Simulation summary

Crystal  Space group  Method  Magnetic moment per formula unit [μB]
Tl3GeTe3  R-3, rhombohedral  optB88-vdW  0.00